Computed values

At the AMSET without the carriers' screening of phonons (r2SCAN's bands fitted to HSE06's, with spin-orbit coupling) level, Nb<sub>2</sub>Pd<sub>3</sub>Se<sub>8</sub> [Pbam] shows a hole mobility at 600 K (AMSET) of 23 cm²/Vs, a peak thermoelectric power factor (PF) for holes calculated with AMSET at 600 K of 17.6 μW/(cm K²), a thermoelectric power from AMSET for 10¹⁹ holes/cm³ at 600 K of 465 uV/K, a peak p-type ZT at 600 K with an assumed lattice thermal conductivity of 0.82, an AMSET-calculated p-type mobility at 600 K along the axis with the second-highest mobility of 22 cm²/Vs and an intrinsic hole–polar-phonon scattering rate at 600 K of 42.6 per ps.